First-principles data

CaMgAgZn2 (Imm2); r2SCAN meta-GGA; Ca-3d N(EF) per eV per Ca atom: 0.75; Ag-4d N(EF) per eV per Ag atom: 0.034; Zn-3d N(EF) per eV per Zn atom: 0.006